Formula, Symmetry, Method, States at the Fermi level [per eV per atom]
B3 Ir1 Nb1, Cmcm, r2SCAN, 0.25
La2InSb4, P-4m2, r2SCAN+rVV10, 0.25
Mg14GaAl, P-6m2, r2SCAN, 0.37
ErPtSn, P-62m, r2SCAN, 0.29
Cu3 Hf3 Ti2, Immm, r2SCAN, 0.96
Eu1 Ge4 Ni2 Y1, Amm2, r2SCAN, 0.53
Ga7 Ge1 Sr2, P-4m2, r2SCAN, 0.20
Ag4 Au3 In2, P-1, r2SCAN, 0.27